Cs₄Au₂BiAs (Amm2, no. 38) | r2SCAN+rVV10 | convex hull distance ΔE_hull 3 meV/atom | cohesive energy per atom 2.62 eV atom⁻¹ | D_calc 6.45 g/cm^3 | E_form (SOC) -0.563 eV atom⁻¹
ordered Cs₀.₅Na₀.₅AgI₂ (I222, no. 23) | r2SCAN+rVV10 | convex hull distance ΔE_hull 68 meV/atom | cohesive energy per atom 2.65 eV atom⁻¹ | D_calc 4.57 g/cm^3 | E_form (SOC) -0.878 eV atom⁻¹
K₃YPu₂O₉ (C2, no. 5) | r2SCAN+U | convex hull distance ΔE_hull 47 meV/atom | D_calc 5.99 g/cm^3
LiBa₂N (P4₂/nmc, no. 137) | r2SCAN+rVV10 | convex hull distance ΔE_hull 37 meV/atom | cohesive energy per atom 3.16 eV atom⁻¹ | D_calc 3.79 g/cm^3
C13H8AgF3N4O3S2 (P-1) | r2SCAN+rVV10 | convex hull distance ΔE_hull 316 meV/atom | cohesive energy per atom 4.97 eV atom⁻¹ | D_calc 2.20 g/cm^3
BaPbNiF₆ (P3, no. 143) | r2SCAN+U | convex hull distance ΔE_hull 14 meV/atom | D_calc 6.64 g/cm^3 | E_form (SOC) -2.984 eV atom⁻¹
ordered CsBr₀.₇₅Cl₀.₂₅ (Cmmm, no. 65) | r2SCAN+rVV10 | convex hull distance ΔE_hull 44 meV/atom | cohesive energy per atom 3.19 eV atom⁻¹ | D_calc 3.67 g/cm^3
BaCaHfSnO₆ (F4̄3m, no. 216) | DFT-r2SCAN | convex hull distance ΔE_hull 90 meV/atom | cohesive energy per atom 6.07 eV atom⁻¹ | D_calc 6.86 g/cm^3 | E_form (SOC) -2.986 eV atom⁻¹
C5H5Cl2CuNO (P21/c) | r2SCAN+rVV10 | convex hull distance ΔE_hull 332 meV/atom | cohesive energy per atom 4.52 eV atom⁻¹ | D_calc 2.11 g/cm^3
Ga2PaCl8 (C2/m) | r2SCAN+rVV10 | convex hull distance ΔE_hull 46 meV/atom | cohesive energy per atom 3.81 eV atom⁻¹ | D_calc 3.57 g/cm^3 | E_form (SOC) -1.681 eV atom⁻¹
ordered Ba₀.₈Ca₀.₂Te (R3̄m, no. 166) | r2SCAN+rVV10 | convex hull distance ΔE_hull 18 meV/atom | cohesive energy per atom 4.42 eV atom⁻¹ | D_calc 5.00 g/cm^3 | E_form (SOC) -2.051 eV atom⁻¹
Ni7(PO4)6 (C2/m) | r2SCAN+U | convex hull distance ΔE_hull 94 meV/atom | D_calc 3.59 g/cm^3
CsHS₂O₆F₂ (C2/c, no. 15) | DFT-r2SCAN | convex hull distance ΔE_hull 0.0 meV/atom | cohesive energy per atom 4.01 eV atom⁻¹ | D_calc 2.88 g/cm^3
Ca₂LuTaO₆ (P2₁/c, no. 14) | DFT-r2SCAN | convex hull distance ΔE_hull 0.0 meV/atom | cohesive energy per atom 6.83 eV atom⁻¹ | D_calc 6.91 g/cm^3 | E_form (SOC) -3.481 eV atom⁻¹
Y₂WO₃(SeO₃)₃ (P1̄, no. 2) | DFT-r2SCAN | convex hull distance ΔE_hull 0.0 meV/atom | cohesive energy per atom 5.32 eV atom⁻¹ | D_calc 5.54 g/cm^3 | E_form (SOC) -2.104 eV atom⁻¹
SrIn₂As₂ (P6₃/mmc, no. 194) | r2SCAN+rVV10 | convex hull distance ΔE_hull 0.0 meV/atom | cohesive energy per atom 3.47 eV atom⁻¹ | D_calc 5.52 g/cm^3